Calculated properties

| Formula | Space group | Method | Remark | Result |
|---|---|---|---|---|
| HfZrSiCl2 | P3m1 | r²SCAN+rVV10 | - | magnetic moment per formula unit 0.00 μB |
| Zn3MgTe4 | P-4m2, #115 | r2SCAN | - | total magnetic moment 0.00 μB per formula unit |
| La3AuSi3 | Imm2 | PBEsol | - | net magnetic moment 0.00 μB/formula unit |
| MgFe2P2O8 | C2/c, #15 | r²SCAN+U | - | total spin moment 4.00 μB/formula unit |
| TaMnCa2O6 | P2_1/m, #11 | HSE06 | - | magnetic moment 0.00 μB/formula unit |
| Ni3CuO7 | P-1, #2 | r2SCAN | - | net moment per formula unit 0.00 μB |
| Ba3(UO2)2(As2O7)(AsO4)2 | C2/c | r²SCAN+rVV10 | - | magnetic moment 0.00 μB/formula unit |
| Pb2SbVO6 | Pmm2 | PBEsol | another spin order may be lower | total spin moment 1.22 μB per formula unit |
| lanthanum disilicate (La2Si2O7) | C2/m, #12 | r2SCAN | - | magnetic moment 0.00 μB per formula unit |
| Al4GaFe7 | P-3m1, #164 | PBEsol+SOC | - | magnetic moment per formula unit 12.59 μB |
| SnV7 | I4/mmm, #139 | r2SCAN | - | magnetic moment 0.68 μB/formula unit |
| Ga2PtCs | R-3m, #166 | r²SCAN+rVV10 | - | net magnetic moment 0.00 μB/formula unit |
| Ni5PdCoFe7 | P4mm, #99 | vdW-DF-C09 | another spin order may be lower | magnetic moment per formula unit 22.99 μB |
| CuIn2Al3O8 | Cm | r2SCAN | - | net moment per formula unit 0.08 μB |
| tetragonal sodium tetrahydroborate | P4_2/nmc, #137 | r²SCAN+rVV10 | - | total spin moment 0.00 μB/formula unit |
| ScMo2B6 | C2/m | PBEsol | - | magnetic moment 0.00 μB per formula unit |
| K2Gd2Sb2Se9 | C2/m | r²SCAN+rVV10 | - | net moment 0.00 μB/formula unit |
| Li4SiO4 | P42/m | r2SCAN | - | total magnetic moment per formula unit 0.00 Bohr magnetons |
| AlCu2O3 | Pmmn, #59 | r²SCAN+U+rVV10 | - | total magnetic moment 0.00 μB/formula unit |
| Cr8Ta3Si8 | Pnma, #62 | r2SCAN | - | net magnetic moment 0.00 μB/formula unit |
| Li3Bi5P6O24 | P1, #1 | r²SCAN+rVV10 | - | magnetic moment 0.00 μB/formula unit |
| HgK2S | Fm-3m, #225 | r2SCAN | - | net moment 0.00 μB/formula unit |
| Pb2MgZnTe4 | P3m1 | r²SCAN+rVV10 | - | net magnetic moment 0.00 μB per formula unit |
| Ni6LaNaO8 | R-3, #148 | r2SCAN | - | total magnetic moment 0.02 μB per formula unit |